Simulation summary

When Ni2ZrP2 (P-3m1) is calculated with r2SCAN meta-GGA, the interband imaginary permittivity ε″ at 0.5 eV is 50, the interband imaginary permittivity ε″ at 0.75 eV is 25, the interband imaginary permittivity ε″ at 1 eV is 17, the interband imaginary permittivity ε″ at 1.25 eV is 15, the interband imaginary permittivity ε″ at 1.5 eV is 16 and the interband imaginary permittivity ε″ at 2 eV is 14.
We ran r2SCAN meta-GGA on Ga3Mg (Pm-3m) and found that its interband imaginary permittivity ε″ at 3 eV is 8.3 and its interband imaginary permittivity ε″ at 5 eV is 1.8.
When SnHfAg2 (P4/mmm) is calculated with r2SCAN meta-GGA, the interband imaginary permittivity ε″ at 0.5 eV is 39, the interband imaginary permittivity ε″ at 0.75 eV is 24, the interband imaginary permittivity ε″ at 1 eV is 19, the interband imaginary permittivity ε″ at 1.25 eV is 17, the interband imaginary permittivity ε″ at 1.5 eV is 15 and the interband imaginary permittivity ε″ at 2 eV is 16.
We ran r2SCAN meta-GGA on CdPdTi (P4/nmm) and found that its interband imaginary permittivity ε″ at 0.5 eV is 70, its interband imaginary permittivity ε″ at 0.75 eV is 36, its interband imaginary permittivity ε″ at 1 eV is 29, its interband imaginary permittivity ε″ at 1.25 eV is 31, its interband imaginary permittivity ε″ at 1.5 eV is 38 and its interband imaginary permittivity ε″ at 2 eV is 25.
We ran r2SCAN meta-GGA on Y4ZnPSe2 (P2/m) and found that its interband imaginary permittivity ε″ at 3 eV is 7.1 and its interband imaginary permittivity ε″ at 5 eV is 6.2.
When Sn2SbTe4 (Cmmm) is calculated with r2SCAN+rVV10, the interband imaginary permittivity ε″ at 3 eV is 22 and the interband imaginary permittivity ε″ at 5 eV is 2.6.
We ran r2SCAN meta-GGA on Pd3Mg2Ca (P4/mmm) and found that its interband imaginary permittivity ε″ at 3 eV is 5.9 and its interband imaginary permittivity ε″ at 5 eV is 4.1.
We ran r2SCAN meta-GGA on AuAg6Mg5 (Immm) and found that its interband imaginary permittivity ε″ at 0.5 eV is 133, its interband imaginary permittivity ε″ at 0.75 eV is 32, its interband imaginary permittivity ε″ at 1 eV is 14, its interband imaginary permittivity ε″ at 1.25 eV is 6.9, its interband imaginary permittivity ε″ at 1.5 eV is 5.0 and its interband imaginary permittivity ε″ at 2 eV is 7.5.
We ran r2SCAN meta-GGA on FeSc6As2 (P-62m) and found that its interband imaginary permittivity ε″ at 3 eV is 11 and its interband imaginary permittivity ε″ at 5 eV is 8.3.
When IrRuNb6 (Pm-3) is calculated with r2SCAN meta-GGA, the interband imaginary permittivity ε″ at 3 eV is 22 and the interband imaginary permittivity ε″ at 5 eV is 15.
When LaSrSe2 (R-3m) is calculated with r2SCAN+rVV10, the interband imaginary permittivity ε″ at 0.5 eV is 1.5, the interband imaginary permittivity ε″ at 0.75 eV is 8.5, the interband imaginary permittivity ε″ at 1 eV is 2.4, the interband imaginary permittivity ε″ at 1.25 eV is 1.3, the interband imaginary permittivity ε″ at 1.5 eV is 1.1 and the interband imaginary permittivity ε″ at 2 eV is 1.7.
We ran r2SCAN meta-GGA on La6Ru2RhAu (R3) and found that its interband imaginary permittivity ε″ at 0.5 eV is 56, its interband imaginary permittivity ε″ at 0.75 eV is 32, its interband imaginary permittivity ε″ at 1 eV is 34, its interband imaginary permittivity ε″ at 1.25 eV is 31, its interband imaginary permittivity ε″ at 1.5 eV is 27 and its interband imaginary permittivity ε″ at 2 eV is 20.
We ran r2SCAN meta-GGA on Rh3Zn2Sn (P-3m1) and found that its interband imaginary permittivity ε″ at 0.5 eV is 20, its interband imaginary permittivity ε″ at 0.75 eV is 17, its interband imaginary permittivity ε″ at 1 eV is 19, its interband imaginary permittivity ε″ at 1.25 eV is 23, its interband imaginary permittivity ε″ at 1.5 eV is 21 and its interband imaginary permittivity ε″ at 2 eV is 19.
We ran r2SCAN meta-GGA on Y6C2PSe3 (C2/m) and found that its interband imaginary permittivity ε″ at 3 eV is 5.2 and its interband imaginary permittivity ε″ at 5 eV is 8.0.
When In2PtCa8 (C2/m) is calculated with r2SCAN meta-GGA, the interband imaginary permittivity ε″ at 0.5 eV is 39, the interband imaginary permittivity ε″ at 0.75 eV is 33, the interband imaginary permittivity ε″ at 1 eV is 31, the interband imaginary permittivity ε″ at 1.25 eV is 26, the interband imaginary permittivity ε″ at 1.5 eV is 21 and the interband imaginary permittivity ε″ at 2 eV is 12.
We ran r2SCAN meta-GGA on AuNb3Ta4 (Pmmm) and found that its interband imaginary permittivity ε″ at 3 eV is 15 and its interband imaginary permittivity ε″ at 5 eV is 16.
We ran r2SCAN meta-GGA on RuFeYP2 (I-4m2) and found that its interband imaginary permittivity ε″ at 3 eV is 11 and its interband imaginary permittivity ε″ at 5 eV is 11.
We ran r2SCAN+rVV10 on BaAgBi2 (P4/nmm) and found that its interband imaginary permittivity ε″ at 0.5 eV is 56, its interband imaginary permittivity ε″ at 0.75 eV is 20, its interband imaginary permittivity ε″ at 1 eV is 5.6, its interband imaginary permittivity ε″ at 1.25 eV is 3.5, its interband imaginary permittivity ε″ at 1.5 eV is 3.1 and its interband imaginary permittivity ε″ at 2 eV is 3.0.
When Cu2Pd3Y3 (Cmcm) is calculated with r2SCAN meta-GGA, the interband imaginary permittivity ε″ at 3 eV is 12 and the interband imaginary permittivity ε″ at 5 eV is 6.9.
When InAu2Ge (R-3m) is calculated with r2SCAN meta-GGA, the interband imaginary permittivity ε″ at 0.5 eV is 45, the interband imaginary permittivity ε″ at 0.75 eV is 41, the interband imaginary permittivity ε″ at 1 eV is 41, the interband imaginary permittivity ε″ at 1.25 eV is 38, the interband imaginary permittivity ε″ at 1.5 eV is 24 and the interband imaginary permittivity ε″ at 2 eV is 19.
When PtRhTi (P63/mmc) is calculated with r2SCAN meta-GGA, the interband imaginary permittivity ε″ at 3 eV is 28 and the interband imaginary permittivity ε″ at 5 eV is 9.3.
We ran r2SCAN+rVV10 on CuS2F (C2221) and found that its interband imaginary permittivity ε″ at 0.5 eV is 7.1, its interband imaginary permittivity ε″ at 0.75 eV is 12, its interband imaginary permittivity ε″ at 1 eV is 17, its interband imaginary permittivity ε″ at 1.25 eV is 22, its interband imaginary permittivity ε″ at 1.5 eV is 23 and its interband imaginary permittivity ε″ at 2 eV is 15.
We ran r2SCAN meta-GGA on ZnAu4Nb (P4/mmm) and found that its interband imaginary permittivity ε″ at 3 eV is 14 and its interband imaginary permittivity ε″ at 5 eV is 7.6.
We ran r2SCAN meta-GGA on PdNbP2 (Pnma) and found that its interband imaginary permittivity ε″ at 0.5 eV is 42, its interband imaginary permittivity ε″ at 0.75 eV is 32, its interband imaginary permittivity ε″ at 1 eV is 33, its interband imaginary permittivity ε″ at 1.25 eV is 32, its interband imaginary permittivity ε″ at 1.5 eV is 29 and its interband imaginary permittivity ε″ at 2 eV is 19.